Calculated properties

Formula & Space group & Case & Theory & Result \\
\hline
Mg3NiO4 (magnesium nickel oxide) & #221 & - & r²SCAN+U+rVV10 & V/N 9.2 Å³ per atom \\
Ru5Ni3 & P-6m2 & Ag substituting for Ru (site 2 of 3), 5% Ag & OFR2 & density of states within about 0.4 eV of the Fermi energy 1.260 states/eV per atom \\